DFT results

Crystal	Symmetry	System	Theory	Remark	Result	experiment
Ca2AgSn	Fm-3m	-	r2SCAN	-	⟨q_Bader⟩(Ca) 1.35 e; ⟨q_Bader⟩(Ag) -0.95 e; ⟨q_Bader⟩(Sn) -1.75 e	-
BaSrMgGa	F-43m	-	r2SCAN	-	Im ε_inter at ħω = 3 eV 4.0; Im ε_inter at ħω = 5 eV 2.6	-
V4SnC2Sb	P-6m2	-	r2SCAN	-	magnetic polarization J 0.013 T; spin polarization ratio at the Fermi level -15 %	-
Ag6HgGa	P4/mmm, no. 123	-	PET-MAD-S 1.6 (machine-learned potential)	-	ΔH_f 0.02 eV per atom	-
Na2ReO3	P63/mcm	-	r2SCAN	-	electron mass parallel to the c-axis 0.29 m_0	-
SrAlIO6	P-31c, no. 163	at 300 K	r2SCAN	-	median mean free path Λ of thermal energy carriers 32 nm; median heat-carrier speed 3.1 km s⁻¹; median relaxation time τ of the heat carriers 11 ps	-
BaY2GeN4	Cmcm	at 600 K	r2SCAN	-	percentage ratio of third-order to harmonic forces under classical thermal sampling 21; percent 4-phonon contribution to τ⁻¹ of heat-carrying phonons 12; wave-like tunneling share of κ_L in percent 11	-
(1 0 0) BaCuCoF6 surface	C2, no. 5	5.6 Å film	HISS	-	calculated energy gap 4.05 eV	-
Ti4MnSb2	I4/mcm, no. 140	-	r2SCAN	-	occupation n_3d per Ti atom 2.9; occupied Ti 3d band center relative to the Fermi level -1.84 eV; occupation n_3d per Mn atom 5.8; occupied Mn 3d band center relative to the Fermi level -2.50 eV; occupation n_5s per Sb atom 1.6; occupied Sb 5s band center relative to the Fermi level -9.94 eV	-
Nd3Si2O8Cl	C2/c, no. 15	-	r2SCAN	4f levels left out	rate of change of the band gap with pressure 40.9 meV/GPa; calculated volume deformation potential of the band gap a_V -4.70 eV; calculated a_V (lowest direct gap) -4.70 eV; B 115 GPa	-
BiOSe	I4/mmm	electrons	HSE06 + spin-orbit coupling	-	thermoelectric power (TEP) at 600 K with doping of 1e+18 per cubic centimetre -552 μV K⁻¹; thermoelectric power (TEP) at 600 K with doping of 1e+19 per cubic centimetre -356 μV K⁻¹; thermoelectric power (TEP) at 600 K with doping of 1e+20 per cubic centimetre -175 μV K⁻¹; thermoelectric power (TEP) at 600 K with doping of 1e+21 per cubic centimetre -50 μV K⁻¹	-
Ca3In8	C2/m, no. 12	-	r2SCAN	-	width of the energy range where the principal components of Re ε differ in sign 0.00 eV; mean interband ε″ (800–2500 nm) 39	-
CaPtAs2O8	C2/m, no. 12	+1% biaxial strain in the (001) plane	r2SCAN	-	frequency of the lowest Γ-point optical mode (negative values denote imaginary frequencies) 64.92 cm-1; average electronic part of the relative permittivity 3.972; direction-averaged n(0) 1.993	-
Ti3Fe2Ga3	P-62m, no. 189	-	r2SCAN	-	logarithmic volume derivative of the magnetic moment 2.80; B 117 GPa	-
Rb2Gd2Te3S	P3m1, no. 156	-	r2SCAN+rVV10	-	nearest-neighbour bond length d(Gd–S) 2.86 Å; nearest-neighbour bond length d(Gd–Te) 3.09 Å; nearest-neighbour bond length d(Rb–S) 3.41 Å; nearest-neighbour bond length d(Rb–Te) 3.58 Å	-
Hf4NbPd3	P4/mmm	-	r2SCAN	-	CIELAB lightness L* 80; CIELAB red-green coordinate a* -1; colour coordinate b* 14; CIELAB chroma C* 14	-
Bi3As	R3m	-	r2SCAN+rVV10	-	plasma energy ħω_p 1.76 eV; Fermi velocity v_F (rms) 6.15 ×10⁵ m/s; λ × ρ_0 106 ×10⁻¹⁶ Ω m²; ω_p,min 1.68 eV; maximum plasma energy ħω_p 1.80 eV; best-axis ρλ 97.4 ×10⁻¹⁶ Ω m²	-
BiSn4Te3	I4/mmm, no. 139	-	r2SCAN+rVV10	-	bare conduction-electron plasma energy E_p 4.03 eV; lowest bare plasma energy over all polarisations 3.25 eV; lowest plasmon energy 5.56 eV; −ε′/ε″ (633 nm) 0.68; solar absorptance α_s (opaque) 27 %; visible light transmission (VLT) through a 10 nm film 12 %	-
Mg2SnGeN4	Pmn21	at 300 K	r2SCAN	-	median mean free path Λ of thermal energy carriers 390 nm; median heat-carrier speed 3.8 km s⁻¹; median relaxation time τ of the heat carriers 81 ps	-
BaBe2Si2O7	Pmn2_1, no. 31	substitutional K on the Ba site (K_Ba)	r2SCAN with HSE06 band edges	further charges may be stable	ZPL position for electron capture by a center of charge 0 6.01 eV; lattice reorganization energy λ (e⁻ capture, initial q = 0) 1.36 eV; average phonon energy for electron capture in charge state 0 89 meV; lower-bound estimate of the Huang–Rhys parameter S for electron trapping in charge state 0 15.3; classical activation energy for non-radiative electron capture by a centre of charge 0 3.97 eV; vertical emission energy for radiative electron capture by the 0 state 4.65 eV	-
BaCdPoO	P6_3mc, no. 186	-	r2SCAN+rVV10	-	ΔH_f -1.63 eV per atom	-
Sr2Rh3AgSb4	P-4m2, no. 115	-	r2SCAN	-	plasma energy ħω_p 4.20 eV; Fermi velocity v_F (rms) 5.59 ×10⁵ m/s; λ × ρ_0 16.2 ×10⁻¹⁶ Ω m²; ω_p,min 3.06 eV; maximum plasma energy ħω_p 4.66 eV; best-axis ρλ 13.1 ×10⁻¹⁶ Ω m²	-
In3PAsSb	Pm, no. 6	-3.6% uniaxial strain along [100], other dimensions held	B1WC	-	strong optical absorption onset E_onset at 10 μm⁻¹ 2.061 eV; power reflection coefficient at 589 nm 35.23 %; refractive index at a wavelength of 589 nm 3.848; refractive index at a wavelength of 193 nm 1.280; Im(ñ) at 193 nm 2.563	-
ZnAlPSe	R3m, no. 160	substitutional C on the P site (C_P), in the growth that favours it most	r2SCAN with HSE06 band edges	-	formation energy for E_F in the middle of the band gap 1.28 eV	-
P42/mnm CrO2(110) on Fd-3m Si(100)	-	-	r2SCAN+rVV10	this method failed a lab check: work of separation	W_sep 3.30 J/m²	-
beta-ZrMo2O8	-	-1.5% uniaxial strain along [001]	r2SCAN+rVV10	-	E(ε) − E(0) 1.467 meV per atom; uniaxial tensile stress (negative in compression) -2.446 GPa	-
MgMnPt4Ga2	C2/m, no. 12	-	r2SCAN	-	⟨q_Bader⟩(Mg) 1.64 e; ⟨q_Bader⟩(Mn) 1.03 e; ⟨q_Bader⟩(Pt) -1.04 e; ⟨q_Bader⟩(Ga) 0.75 e	-
Pd3Pt4In	C2/m, no. 12	-	r2SCAN	-	⟨q_Bader⟩(Pd) 0.04 e; ⟨q_Bader⟩(Pt) -0.30 e; ⟨q_Bader⟩(In) 1.07 e	-
ScCuSe2	P-3m1, no. 164	-	HSE06	-	unit-cell parameter a 3.816 Å; unit-cell parameter c 6.186 Å; ρ 5.670 g cm⁻³; mean NN distance 2.683 Å	ScCuSe2 (trigonal, P-3): density = 5.39 g/cm³ (X-ray)
Y2ScGa9	P4/mmm, no. 123	-	r2SCAN	-	bare conduction-electron plasma energy E_p 6.38 eV; lowest bare plasma energy over all polarisations 6.33 eV; lowest plasmon energy 14.33 eV; −ε′/ε″ (633 nm) 0.35; solar absorptance α_s (opaque) 29 %; visible light transmission (VLT) through a 10 nm film 12 %	-
TlIn2(BO3)3	C2/c, no. 15	-	r2SCAN+rVV10, averaged at 300 K	-	direction-averaged hole mass 1.84 m_0	-
Y3As2Bi	P-3m1, no. 164	-	r2SCAN	-	atomic volume 26.8 Å³ per atom	-